Calculated properties

[DFT (r2SCAN)] Ca2Sn6Zn3 (Cmcm) (remark: metallic, and in good metals electrons carry most of the heat): K/μ = 1.98, longitudinal acoustic velocity = 3.76 km/s, shear wave velocity = 2.07 km/s, average sound speed v_avg = 2.31 km/s, Debye temperature (ΘD) = 236 K, minimal lattice thermal conductivity (k_min) = 0.52 W m-1 K-1
[DFT (r2SCAN)] CoSiTi2VZn (Pmmn) (remark: the magnetic order is undecided): highest magnetic moment on any atom = 1.65 μ_B, Js = 0.17 T, modulus of the electron spin polarization P(EF) = 25 %, FM stabilisation energy against the most favourable competing order = 0.0 meV per magnetic atom
[r2SCAN+U] AgCuF6Na (P42nm): energy above the convex hull = 64 meV per atom, mass density = 4.45 g/cm³
[r2SCAN+U] AlCrO6Y2 (P21/c): magnetic transition temperature from mean-field theory (MFT) = 3.5 K, Curie-Weiss temperature θCW = 0.57 K
[DFT (r2SCAN)] LaBiCu2O2Te2 (P4mm): average volume per atom = 20.1 Å^3/atom
[hybrid DFT (HSE06)] HfMnPdRh (F-43m): theoretical energy band gap = 0.00 eV
[hybrid DFT (HSE06)] LiInF4 (Pbcn): ε_inf = 2.21, refr. index = 1.49, birefringence magnitude = 0.006, optical reflectivity at photon energies below Eg = 0.038, αel = 4.75 Å³ per formula unit
[PET-OMat-S (machine-learned potential)] AsO8Sc2V (Amm2): average volume per atom = 13.5 Å^3/atom
[DFT (r2SCAN)] F6K2Pt (P-3m1): E(VB) − E(VB−1) = 0.00 eV
[DFT-PBEsol] Ag4S2SiSnTe4 (Cm): average volume per atom = 27.4 Å^3/atom
[r2SCAN+SOC] Ge2Hf2Nb (P4/mbm): formation enthalpy = -0.75 eV atom⁻¹
[DFT (r2SCAN)] marcasite LiO2 (Pnnm), (001) surface, ending in half a plane of LiO2 over LiO2: theoretical surface gap = 0.39 eV